Calculated properties

With r2SCAN meta-GGA, we obtain for HfIr3Lu2 (P4/mmm, no. 123) an optical reflectivity R at 450 nm of 36 %, an optical reflectivity R at 550 nm of 47 %, an optical reflectivity R at 633 nm of 58 % and an optical reflectivity R at 650 nm of 60 %.

Calculations on Zr6RuN4 (Cmcm) with r2SCAN meta-GGA yield an optical reflectivity R at 450 nm of 44 %, an optical reflectivity R at 550 nm of 56 %, an optical reflectivity R at 633 nm of 60 % and an optical reflectivity R at 650 nm of 61 %.

Calculations on ScPd6Cu (Fm-3m) with r2SCAN meta-GGA yield an optical reflectivity R at 450 nm of 63 %, an optical reflectivity R at 550 nm of 56 %, an optical reflectivity R at 633 nm of 54 % and an optical reflectivity R at 650 nm of 54 %.

Calculations on Mg5PtAu4 (P4/mmm) with r2SCAN meta-GGA yield an optical reflectivity R at 450 nm of 82 %, an optical reflectivity R at 550 nm of 84 %, an optical reflectivity R at 633 nm of 85 % and an optical reflectivity R at 650 nm of 85 %.